monoclinic AgInO₅Se (C2/c) was studied in HSE06, where its calculated energy gap equals 2.30 eV.
tetragonal CoMoTa₂ (P4/mmm) was studied in r2SCAN, where its formation enthalpy equals -0.17 eV/atom.
Within r2SCAN, tetragonal CoBa₃ON₂ (P4/mmm) is found to have a zz component of the Co electric-field-gradient tensor in its principal axis system of -26.1 ×10²¹ V/m², an asymmetry parameter of the electric field gradient at Co of 0.01, a magnitude of CQ(Co) of 265 MHz, a highest Co NQR frequency of 56.8 MHz, a zz component of the O electric-field-gradient tensor in its principal axis system of -1.48 ×10²¹ V/m² and an asymmetry parameter of the electric field gradient at O of 0.01.
rhombohedral Ni₃Co (R-3m) was studied in r2SCAN, where its B0 equals 223 GPa.
Within PBEsol+DMFT at 600 K with a fixed double counting, paramagnetic, Tm5ZrMnCo9Si2 (P3m1) (remark: 4f levels left out; 4f moments left out) is found to have a paramagnetic DMFT band gap of 0.0 eV, an equal-time local moment from DMFT of 2.87 μ_B and a long-time μ_loc (DMFT) of 2.28 μ_B.
tetragonal AlW (P4/nmm) was studied in r2SCAN, where its modulus of rigidity equals 124 GPa and its Young's modulus of elasticity equals 309 GPa.
Within r2SCAN+U, MnNbO4 (Pm) is found to have a mean Mn Bader volume of 8.5 Å3, a mean Nb Bader volume of 9.1 Å3 and a mean O Bader volume of 13.2 Å3.
Nb3Te4 (P63/m) was studied in r2SCAN+rVV10, where its unscreened free-carrier plasma energy ħω_p equals 1.62 eV, its unscreened plasma energy (minimum over polarisation directions) equals 0.49 eV, its position of the lowest plasmon resonance equals 7.14 eV, its total solar absorptance of an opaque surface equals 58 %, its daylight transmission at 10 nm thickness equals 31 % and its width of the hyperbolic region equals 0.00 eV.
hexagonal AuGdSi (P6₃/mmc) was studied in r2SCAN, where its Fermi-level density of states g(EF) in the presence of SOC equals 0.33 per eV per atom.
A neutral N vacancy in YAl7N8 (Cm) (site 4b at 0.03 0.27 0.2, N-rich) was studied in r2SCAN, where its formation energy before geometry optimization equals 5.13 eV and its net magnetic moment change Δμ equals 1 μ_B.
Within r2SCAN, tetragonal TaZrO₄ (I4₁md) is found to have a DOS effective mass md* of the conduction band of 4.8 m_0, a Nc at 300 K of 2.6e+20 per cm³, a spacing of the two lowest conduction bands in the spin channel of the CBM of 0.06 eV, a mh* of 2.0 m_0, a mdh* of 4.4 m_0 and an effective density of states at the valence band edge at 300 K of 2.3e+20 per cm³.
Within r2SCAN+U+rVV10, monoclinic Cu₃Se₂O₆F₂ (C2/m) is found to have a per-atom electron population of the occupied F(2p) states of 5.7 and a normalized first moment of the occupied F 2p projected density of states about the VBM of -2.42 eV.
The 193Ir Mössbauer spectrum of rhombohedral IrMgLa₂O₆ (R-3) was studied in r2SCAN, where its δ(Ir) relative to metallic Ir equals -0.93 mm/s.
The C_Al–Vac_O pair in corundum (Al₂O₃) was studied in PBE0 (remark: C_Al–v_O(-1) can rearrange into a lower defect; C_Al–v_O(-2) can rearrange into a lower defect; C_Al–v_O can rearrange into a lower defect), where its (−1/−2) thermodynamic transition level above the valence band edge equals 6.97 eV.
monoclinic SnGe₂SiO₈ (P2/m) was studied in r2SCAN, where its mass density equals 6.070 g/cc, its mean nearest-neighbour (NN) spacing equals 1.860 angstrom, its lattice constant a equals 4.412 angstrom, its unit-cell edge length b equals 2.909 angstrom, its lattice parameter c equals 8.953 angstrom and its ∠(a, c) of the conventional cell equals 90.20 °.
Within r2SCAN, La2NiIr3Ga4 (P-4m2) is found to have a zz component of the La electric-field-gradient tensor in its principal axis system of 4.35 ×10²¹ V/m², an asymmetry parameter of the electric field gradient at La of 0.45, a magnitude of CQ(La) of 21.7 MHz and a highest La NQR frequency of 4.54 MHz.